DFT results

Task: estimate the r2SCAN, from the Fermi surface result for ScPo [R-3m].
Answer: mean plasma frequency 3.00 eV